PBEsol run on NbFeNiIn in Imm2 finished: cell volume (Z = 2) = 114.5 Å³
HSE06 run on tetragonal Li3CuCl4 in I-42m finished: unit cell volume = 327.0 Å³, number of formula units Z = 2, volume per atom = 20.44 Å³
r2SCAN run on tetragonal WMo in P4/nmm finished: volume of the conventional unit cell = 126.2 Å³, number of atoms in the cell = 8, volume per atom = 15.78 Å³
r2SCAN run on Be3SiO5 in P-1 finished: unit cell volume = 332.3 Å³, number of formula units Z = 4, volume per atom = 9.230 Å³